Calculated properties

At the r2SCAN+rVV10 level, C4H5N5O4 in Pc shows a theoretical band gap of 1.75 eV.
According to HSE06, the lithium protactinium plutonium chloride Li2PaPuCl8 in P-1 has a theoretical least direct gap of 0.41 eV.
According to r2SCAN+rVV10 with HSE06 band edges, Ia-3 Lu2O3(100) on P-1 HfZrO4(001) [baddeleyite (001)] has a valence offset (film less substrate) of 0.46 eV and a conduction offset (film less substrate) of 0.81 eV.
According to r2SCAN, CaPr2B10O19 in C2 has a formation energy of -2.91 eV/atom.
At the r2SCAN level, ordered LaNiAs0.5P0.5 in P-6m2 shows a states at the Fermi level per eV per atom of its element (La 5d) of 0.49, a states at the Fermi level per eV per atom of its element (La 4f) of 0.043, a states at the Fermi level per eV per atom of its element (Ni 3d) of 0.26, a states at the Fermi level per eV per atom of its element (As 4s) of 0.004, a states at the Fermi level per eV per atom of its element (As 4p) of 0.18 and a states at the Fermi level per eV per atom of its element (P 3p) of 0.11.
At the r2SCAN level, the copper gold germanide Cu5Au6Ge in Cmmm shows a states at the Fermi level of 0.31 per eV per atom.
At the r2SCAN level, Sc2NiGa8 in P4/mmm shows a colour CIELAB (L*) of 84, a colour CIELAB (a*) of -2, a colour CIELAB (b*) of -1 and a colour CIELAB (C*) of 2.
At the HSE06+D3(BJ) level, the magnesium aluminum selenide MgAl2Se4 in R-3m shows a theoretical band gap of 2.14 eV.